Simulation summary

Ce4Si3S12 (No. 161) by r2SCAN meta-GGA -> electron effective mass me* along the c direction 27 m0
PbCuCoF6 (No. 15) by r2SCAN+U -> mean atomic volume 14.5 Å³/atom
EuRu4B4 (I41/acd) by r2SCAN meta-GGA -> number of electrons in occupied 2p states per B atom 2.3, normalized first moment of the occupied B 2p projected density of states about EF -4.15 eV
SrLaCuS3 (Cmcm) by r2SCAN meta-GGA -> elastic stiffness constant C11 123 GPa, elastic stiffness constant C12 35.3 GPa, elastic stiffness constant C13 24.1 GPa, elastic stiffness constant C22 70.1 GPa, elastic stiffness constant C23 33.3 GPa, elastic stiffness constant C33 96.2 GPa
Pa2PuO6 (P-3m1) by r2SCAN meta-GGA -> site-projected magnetic moment of Pa 0.39 μB, site-projected magnetic moment of Pu 4.43 μB
AuAsSe (No. 29), at 300 kelvin by r2SCAN+rVV10 -> median phonon group velocity (heat-carrying modes, κ_max direction) 1.7 km/s, median heat-carrier lifetime in the most thermally conductive direction 33 ps
SrCu2Se2 (No. 164), (11-20) facet, film 8.2 angstroms in thickness by HSE06 hybrid DFT -> calculated bandgap 1.87 eV
ReCl3 (R-3m) by vdW-DF2 -> E_f -0.92 eV atom⁻¹; vs expt.: formation enthalpy -0.683 eV/atom (hexagonal, 298 K)